Calculated properties

Y6Ru2In (Immm); r2SCAN meta-GGA; ρλ product along the least favorable axis: 47.7 ×10⁻¹⁶ Ω m²
C14H12O5 (P-1); r2SCAN+rVV10; slope of Eg versus pressure: -70.7 meV/GPa; theoretical band gap volume deformation potential: 0.85 eV; theoretical slope of the minimum direct gap vs. ln(V/V0): 1.05 eV; modulus of hydrostatic compression: 12.0 GPa